Computed values

| Compound | Symmetry | Method | Result |
|---|---|---|---|
| ordered Y3CTe1.5Se0.5 | C2/m | DFT-r2SCAN | distance between the nearest yttrium and carbon atoms 2.44 Å; distance between the nearest yttrium and selenium atoms 2.86 Å; distance between the nearest yttrium and tellurium atoms 2.99 Å |
| NiTaO4 | I41md | r²SCAN+U | mean Bader atomic volume of nickel 7.7 Å3; mean Bader atomic volume of tantalum 8.9 Å3; mean Bader atomic volume of oxygen 11.9 Å3 |
| PaCr2CuO8 | I-4m2 | r²SCAN+U | formation energy relative to the convex hull 166 meV atom⁻¹; ρ_calc 5.78 g/cm^3; ΔEf with SOC -2.186 eV/atom |
| PtLa3Sb | Pnma | r²SCAN+rVV10 | plasma frequency 1.28 eV; rms electron group velocity at EF 1.76 ×10⁵ m/s; product of resistivity and mean free path 57.7 ×10⁻¹⁶ Ω m²; lowest plasma frequency ωp 1.19 eV; largest principal value of ωp 1.37 eV; ρ × λ (best axis) 50.8 ×10⁻¹⁶ Ω m² |
| B2Al3P3Sb2 | R3m | DFT-PBEsol | atomic volume 19.5 Å³/atom |
| PdGaO2 | R-3m | DFT-r2SCAN | Pd 4d PDOS at EF (states/eV/Pd atom) 0.33; Ga 4s PDOS at EF (states/eV/Ga atom) 0.001; Ga 4p PDOS at EF (states/eV/Ga atom) 0.002; O 2p PDOS at EF (states/eV/O atom) 0.026 |
| SnCuCa2 | P4/mmm | DFT-r2SCAN | Ca-site Vzz -0.85 ×10²¹ V/m²; ηQ(Ca) 0.00; magnitude of e²qQ/h at the Ca site 0.838 MHz; highest-frequency Ca NQR line 0.180 MHz; Cu-site Vzz 1.65 ×10²¹ V/m²; ηQ(Cu) 0.00 |
| AgMnBaP | P4/nmm | DFT-r2SCAN | unscreened free-carrier plasma energy ħω_p 1.53 eV; lowest principal unscreened plasma frequency 1.17 eV; lowest bulk plasmon energy 10.90 eV; fraction of incident sunlight absorbed by an opaque specimen 56 %; fraction of daylight transmitted by a 10-nm-thick film 49 %; bandwidth of hyperbolic dispersion 0.00 eV |